1. NbSiC2 in P63mc: LDA unit-cell volume (Z = 2) 96.21 Å³
2. scandium oxide in Pbca, orthorhombic: PET-OMat-S (machine-learned potential) cell volume V (Z = 8) 469.8 Å³
3. Cd4S3Se in Amm2, orthorhombic: PET-OMAD-S+D3(BJ) (machine-learned potential) volume of the conventional unit cell 396.9 Å³, number of formula units Z 2
4. Au2Sn in P63/mmc, hexagonal: PBEsol unit cell volume 118.6 Å³, number of atoms in the cell 6
5. Ru3Ni3GeSi2 in P-62m: PBEsol unit cell volume 108.4 Å³, number of formula units Z 1
6. SrPdTe in I41md, tetragonal: HSE06 unit cell volume 326.7 Å³, number of formula units Z 4
7. copper indium telluride in R3m, rhombohedral: PBEsol+D3(BJ) unit-cell volume (hexagonal axes) 340.6 Å³, number of formula units Z 3, volume per atom 28.38 Å³
8. CaPd2Sn in C2/m, monoclinic: optB88-vdW unit cell volume (8 atoms) 168.7 Å³
9. Ga4Al3N4As3 in R3m, rhombohedral: PET-OMAD-S (machine-learned potential) volume of the conventional unit cell (hexagonal axes, Z = 3) 648.2 Å³
10. PtCoSi in P4/nmm: r²SCAN-L cell volume 76.77 Å³, number of atoms in the cell 6, volume per atom 12.80 Å³
11. TiSi in Cmmm: LAK cell volume V (4 atoms) 58.88 Å³
12. V3Al in P4/mmm, tetragonal: PET-OMat-S (machine-learned potential) volume of the conventional unit cell (Z = 1) 55.86 Å³, volume per atom 13.96 Å³
13. LaYNi2Ga2 in P-3m1, trigonal: r2SCAN unit-cell volume (6 atoms) 119.2 Å³
14. Ba2MnRhO6 in Fm-3m: r²SCAN+U unit cell volume 509.6 Å³, number of formula units Z 4, volume per atom 12.74 Å³
15. NaLaTi2O6 in R3: HSE12s (remark: doubtful) unit cell volume (hexagonal axes) 338.0 Å³, number of atoms in the cell 30
16. MnCoAs2 in P-3m1, trigonal: r2SCAN volume of the conventional unit cell (4 atoms) 61.76 Å³, volume per atom 15.44 Å³
17. Y3Fe2Zn in P4/mmm, tetragonal: HISS (remark: doubtful) unit-cell volume 139.6 Å³, number of atoms in the cell 6, volume per atom 23.27 Å³
18. TaSiGe2 in P3m1, trigonal: PET-OMat-S (machine-learned potential) cell volume 91.26 Å³, number of atoms in the cell 4
19. CsZnP in P-6m2, hexagonal: MACE-MPA-0+D3(BJ) (machine-learned potential) volume of the conventional unit cell 84.67 Å³, number of formula units Z 1
20. Na6Te5 in Imm2, orthorhombic: r2SCAN volume of the unit cell 704.4 Å³, number of atoms in the cell 22
21. ordered ZnS0.5Se0.5 in Cm, monoclinic: Stillinger-Weber (force field) cell volume V (24 atoms) 515.2 Å³, volume per atom 21.47 Å³
22. AlGa3P4 in P-43m, cubic: MS2 conventional cell volume 165.3 Å³, number of formula units Z 1
23. silver metaborate in Cc, monoclinic: HSE06 unit cell volume 251.8 Å³, number of atoms in the cell 16
24. Sr2Cu2BiSb in C2/m, monoclinic: HSE06 cell volume V (24 atoms) 651.4 Å³, volume per atom 27.14 Å³
25. Al2GaP2As in I-4m2: GFN1-xTB (tight binding) unit-cell volume 261.6 Å³, number of formula units Z 2, volume per atom 21.80 Å³
26. La3Pb in Pm-3m, cubic: PBEsol volume of the conventional unit cell (4 atoms) 123.8 Å³, volume per atom 30.94 Å³
27. WPd8 in I4/mmm, tetragonal: r2SCAN unit cell volume (Z = 2) 268.7 Å³
28. Mg6Zn2BN in P4/mmm, tetragonal: PET-OMat-S (machine-learned potential) cell volume 173.3 Å³, number of atoms in the cell 10
29. yttrium oxide in P42/mcm, tetragonal: r2SCAN volume of the unit cell 159.4 Å³, number of formula units Z 2, volume per atom 15.94 Å³
30. sodium bismuth titanate in C2/m, monoclinic: PBE volume of the unit cell 314.6 Å³, number of atoms in the cell 20
31. MoPt8 in I4/mmm, tetragonal: PBEsol cell volume V (18 atoms) 270.0 Å³, volume per atom 15.00 Å³
32. Zn2Ga2O5 in R3m: r2SCAN unit cell volume (hexagonal axes) 293.9 Å³, number of formula units Z 3